Calculated properties

Sn₂CdO₃ (C2/m, monoclinic); PBE; unit-cell volume (24 atoms): 448.0 Å³